DFT results

| Crystal | Symmetry | System | Theory | Remark | Result |
|---|---|---|---|---|---|
| Sn2CoLa4 | I4/mmm | - | r2SCAN meta-GGA | - | ΔE_hull 54 meV per atom; E_coh per atom 4.45 eV per atom; total density of states (TDOS) at E_F 0.47 per eV per atom; unrenormalized Sommerfeld coefficient γ_0 7.77 mJ/(mol K²); D_calc 6.36 g/cc; formation energy E_f calculated with spin–orbit coupling (SOC) -0.602 eV per atom |
| FeAl12 | Im-3 | - | r2SCAN meta-GGA | - | ΔE_hull 24 meV per atom; E_coh per atom 3.72 eV per atom; total density of states (TDOS) at E_F 0.21 per eV per atom; unrenormalized Sommerfeld coefficient γ_0 6.5 mJ/(mol K²); D_calc 3.08 g/cc |
| CaCuAs | P63/mmc | - | r2SCAN meta-GGA | - | lowest optical phonon frequency at Γ (imaginary shown as negative) 86.65 1/cm; direction-averaged CLTE at 300 K 13.75 ppm/°C; Gruneisen gamma at 300 K 1.384; C_p(300 K) 72.42 J/(mol K); entropy (298.15 K) 102.96 J/(mol K) |
| Al2CaSi2 | P-3m1 | - | r2SCAN meta-GGA | - | specific heat capacity at 300 K 0.742 J/g·K; molar electronic heat capacity C_e 0.5 J/(mol K) |
| AlSrSi | P-6m2 | - | r2SCAN meta-GGA | - | vibrational entropy at 50 K 9.0 J/(mol K); vibrational entropy at 100 K 31.5 J/(mol K); vibrational entropy at 200 K 68.1 J/(mol K); vibrational entropy at 298 K 94.2 J/(mol K); vibrational entropy at 600 K 143.7 J/(mol K); vibrational entropy at 1000 K 181.5 J/(mol K) |
| L21 GaPd2Sc | - | - | PBEsol+DMFT | - | electronic heat capacity coefficient 4.424 mJ/(mol K²) |
| SrBa2Te2 | P4/mbm | - | r2SCAN+rVV10 | - | ΔE_hull 47 meV per atom; E_coh per atom 3.93 eV per atom; total density of states (TDOS) at E_F 0.19 per eV per atom; unrenormalized Sommerfeld coefficient γ_0 2.30 mJ/(mol K²); D_calc 5.15 g/cc; formation energy E_f calculated with spin–orbit coupling (SOC) -1.639 eV per atom |
| Cd4K3F12 | Im-3 | - | r2SCAN meta-GGA | - | ΔE_hull 16 meV per atom; E_coh per atom 3.44 eV per atom; total density of states (TDOS) at E_F 0.33 per eV per atom; unrenormalized Sommerfeld coefficient γ_0 14.8 mJ/(mol K²); D_calc 4.12 g/cc |
| Mo3V3Si2 | R32 | - | a learned potential, harmonic, on a structure that the potential relaxed and DFT didn't | - | upper-to-lower edge frequency ratio of the lowest phonon band gap (machine-learning potential, 1 if no gap) 1.07; MLIP zero-point energy E_ZPE 46.8 meV per atom; S_vib (298 K, MLIP) 183.2 J/(mol K) |
| Ba2SrGe6 | Immm | - | r2SCAN meta-GGA | - | ΔE_hull 85 meV per atom; E_coh per atom 3.76 eV per atom; total density of states (TDOS) at E_F 0.29 per eV per atom; unrenormalized Sommerfeld coefficient γ_0 6.12 mJ/(mol K²); D_calc 4.81 g/cc |
| TiP4 | C2/m | - | PBEsol+DMFT | - | electronic heat capacity coefficient 8.170 mJ/(mol K²) |
| Rh2PtNiAl4 | R-3m | +4.5% shear strain between [1-100] and [0001] | PBEsol+DMFT | - | electronic heat capacity coefficient 10.120 mJ/(mol K²) |
| MgIn2Sn3 | Cmmm | - | r2SCAN meta-GGA | - | ΔE_hull 122 meV per atom; E_coh per atom 2.66 eV per atom; total density of states (TDOS) at E_F 0.44 per eV per atom; unrenormalized Sommerfeld coefficient γ_0 6.24 mJ/(mol K²); D_calc 6.36 g/cc; formation energy E_f calculated with spin–orbit coupling (SOC) 0.058 eV per atom |
| Sc2Hf | C2/m | - | r2SCAN meta-GGA | - | ΔE_hull 20 meV per atom; E_coh per atom 4.79 eV per atom; total density of states (TDOS) at E_F 0.75 per eV per atom; unrenormalized Sommerfeld coefficient γ_0 5.34 mJ/(mol K²); D_calc 6.25 g/cc; formation energy E_f calculated with spin–orbit coupling (SOC) 0.015 eV per atom |
| NiMn3As4 | P2/m | - | r2SCAN meta-GGA | - | ΔE_hull 53 meV per atom; E_coh per atom 3.59 eV per atom; total density of states (TDOS) at E_F 0.59 per eV per atom; unrenormalized Sommerfeld coefficient γ_0 11.12 mJ/(mol K²); D_calc 6.71 g/cc |
| amorphous aluminum silicon titanium oxide (Si/(Al+Si+Ti) = 0.16, Ti/(Al+Si+Ti) = 0.11) | - | - | r2SCAN+rVV10 | a learned potential made the glass | vibrational contribution to the entropy at 300 K 1.66 k_B per atom; phonon zero-point energy 91.7 meV per atom |
| antiperovskite Co3FeN | - | - | r2SCAN meta-GGA | - | ΔE_hull 84 meV per atom; E_coh per atom 4.73 eV per atom; total density of states (TDOS) at E_F 0.65 per eV per atom; unrenormalized Sommerfeld coefficient γ_0 7.65 mJ/(mol K²); D_calc 7.98 g/cc |
| amorphous Si63B37 oxynitride with 52% N | - | - | r2SCAN+rVV10 | a learned potential made the glass | vibrational contribution to the entropy at 300 K 1.30 k_B per atom; phonon zero-point energy 119 meV per atom |
| W3NbTa | I4mm | - | PBEsol+DMFT | - | electronic heat capacity coefficient 5.760 mJ/(mol K²) |
| NaCl-type dysprosium monoarsenide (DyAs) | - | - | r2SCAN meta-GGA | - | ΔE_hull 0.0 meV per atom; total density of states (TDOS) at E_F 0.08 per eV per atom; unrenormalized Sommerfeld coefficient γ_0 0.38 mJ/(mol K²); D_calc 8.07 g/cc |
| FeAl2V | I4/mmm | - | PBEsol+DMFT | - | electronic heat capacity coefficient 35.992 mJ/(mol K²) |
| FeRu4ZnGa2 | P4/mmm | - | r2SCAN meta-GGA | - | ΔE_hull 43 meV per atom; E_coh per atom 4.81 eV per atom; total density of states (TDOS) at E_F 0.88 per eV per atom; unrenormalized Sommerfeld coefficient γ_0 16.64 mJ/(mol K²); D_calc 10.4 g/cc |
| AuMgSc | P-62m | - | r2SCAN meta-GGA | - | ΔE_hull 22 meV per atom; E_coh per atom 3.70 eV per atom; total density of states (TDOS) at E_F 0.79 per eV per atom; unrenormalized Sommerfeld coefficient γ_0 5.55 mJ/(mol K²); D_calc 7.34 g/cc; formation energy E_f calculated with spin–orbit coupling (SOC) -0.681 eV per atom |
| Ga3AgAs2Se2 | P-4m2 | - | r2SCAN meta-GGA | - | lowest optical phonon frequency at Γ (imaginary shown as negative) 30.06 1/cm; direction-averaged CLTE at 300 K 6.633 ppm/°C; Gruneisen gamma at 300 K 0.782; C_p(300 K) 188.96 J/(mol K); entropy (298.15 K) 292.80 J/(mol K) |